{"compound": "ScZr4", "space_group": "I4/m", "method": "r²SCAN+rVV10", "cell volume (Z = 2) [Å³]": 231.5}
{"compound": "In4SnS3", "space_group": "I4/mmm", "method": "N12", "cell volume [Å³]": 370.3, "number of formula units Z": 2}
{"compound": "Mn3Al2", "space_group": "P4132", "method": "r2SCAN meta-GGA", "cell volume (Z = 4) [Å³]": 292.4}
{"compound": "SnSi3O8", "space_group": "Cmmm", "method": "PET-OMat-S (machine-learned potential)", "cell volume (24 atoms) [Å³]": 218.5}